| Compound | Space group | System | Functional | Remark | Result |
|---|---|---|---|---|---|
| Mg-Sn compound Mg5Sn3 | Cmmm | - | r2SCAN | - | density of states at the Fermi energy 0.31 per eV per atom |
| Ca3Rh(CN)3 | P63/m | free carriers (electrons) | r²SCAN+SOC | The undoped crystal's own electrons and holes change the coefficient by 10 μV/K or more up to 10¹⁹ per cm³ at 900 K, and the second set's often at heavier doping and lower temperature too. Those values hang on the gap, and on giving electrons and holes the same relaxation time. r2SCAN usually makes a gap too narrow. HSE06 gives these bands a gap of 1.29 eV | largest ratio of power factor to scattering time at room temperature 4.1 ×10¹⁰ W/(m K² s); largest ratio of power factor to scattering time at 600 K 11 ×10¹⁰ W/(m K² s); largest ratio of power factor to scattering time at 900 K 20 ×10¹⁰ W/(m K² s) |
| Rb2HgBr3Cl | Immm | - | r²SCAN+rVV10 | - | Bader partial charge averaged over Rb sites 0.87 e; Bader partial charge averaged over Hg sites 0.81 e; Bader partial charge averaged over Br sites -0.63 e; Bader partial charge averaged over Cl sites -0.66 e |
| Mg4MnO5 | C2/m | (201) surface, ending in half a plane of Mn over O, from the bulk band edges | HSE06 | - | surface ionization potential 4.1 eV |
| Nb3GaC (niobium gallium carbide) | Cmcm | - | r2SCAN | - | B_0 209 GPa |
| Zr4N3 (zirconium nitride) | P4/mmm | - | r2SCAN | - | B_0 216 GPa |
| PdPtSi2 (palladium platinum silicide) | Pmc21 | (110) slab | the study of adsorption in the RPA (on RPBE's orbitals and structures) | - | ΔE_RPA(top − best non-top site) for CO -0.13 eV |
| LaNiB (lanthanum nickel boride) | Pnma | - | r2SCAN | - | formation enthalpy -0.4 eV per atom |